Simulation summary

Formula  Symmetry  Theory  Cell volume (hexagonal axes) [Å³]  Number of formula units Z  Volume per atom [Å³]
ZrTi3S8  R-3m  GGA-PBEsol  704.5  3  19.57